{"compound": "natroxalate (sodium oxalate)", "method": "BSE on r2SCAN", "O K-edge linear dichroism [Mb]": 6.29, "BSE core-exciton binding energy of the first O K-edge peak [eV]": 4.5}
{"compound": "LiLuO8W2", "space_group": "P2/c, monoclinic", "method": "BSE on r2SCAN", "O K-edge linear dichroism [Mb]": 2.45, "BSE core-exciton binding energy of the first O K-edge peak [eV]": 1.4}